Simulation summary

Calculations on NiAuSn intermetallic in I4/mmm with HSE12s yield a unit cell volume (12 atoms) of 206.1 Å³ and a volume per atom of 17.18 Å³.
With r²SCAN, we obtain for BeHg3Te3S in R3m a unit cell volume (hexagonal axes, Z = 3) of 705.7 Å³ and a volume per atom of 29.40 Å³.
Calculations on Ag₄Au₂Sn intermetallic in C2/m with r²SCAN yield a unit cell volume (Z = 2) of 261.5 Å³.
Calculations on tetragonal silicon(IV) sulfide in I4̄2d with HSE yield a unit cell volume (12 atoms) of 271.0 Å³ and a volume per atom of 22.58 Å³.
With DFT-LDA, we obtain for GeSi₁₁ in Cm a unit cell volume (24 atoms) of 473.3 Å³.
Calculations on SrAl₂Te₂Se₂ in Cccm with r2SCAN+rVV10 yield a unit cell volume of 843.1 Å³ and a number of atoms in the cell of 28.
With r2SCAN+rVV10, we obtain for V in Im-3m a unit cell volume (2 atoms) of 26.32 Å³ and a volume per atom of 13.16 Å³.
With SevenNet-0 (machine-learned potential), we obtain for Mg₂Co₃O₅ (magnesium cobalt oxide) in I4̄m2 a unit cell volume (20 atoms) of 245.1 Å³ and a volume per atom of 12.26 Å³.
With GGA-PBE, we obtain for CsPt₂Si (cesium platinum silicide) in R3̄m a unit cell volume (hexagonal axes) of 317.3 Å³, a number of formula units Z of 3 and a volume per atom of 26.44 Å³.
With r²SCAN, we obtain for RuPt in P4/mmm a unit cell volume of 115.2 Å³ and a number of atoms in the cell of 8.
Calculations on ScPtCuGa in F-43m with GGA-PBEsol yield a unit cell volume of 242.2 Å³, a number of atoms in the cell of 16 and a volume per atom of 15.14 Å³.
With r2SCAN+rVV10, we obtain for Al₅Se₈ (aluminum selenide) in R3̄m a unit cell volume (hexagonal axes) of 848.2 Å³ and a number of atoms in the cell of 39.
Calculations on SrY₂Si₆ (strontium yttrium silicide) in P6/mmm with r²SCAN yield a unit cell volume of 181.3 Å³ and a number of formula units Z of 1.
Calculations on zirconium(I) chloride (ZrCl) in P3̄m1 with rev-vdW-DF2 yield a unit cell volume of 87.88 Å³ and a number of atoms in the cell of 4.
Calculations on RbMnSb (rubidium manganese antimonide) in P4/nmm with SevenNet-0 (machine-learned potential) yield a unit cell volume (Z = 2) of 201.5 Å³.
With SCAN+rVV10, we obtain for Y₃ZnN (yttrium zinc nitride) in P4/mmm a unit cell volume (Z = 1) of 103.6 Å³.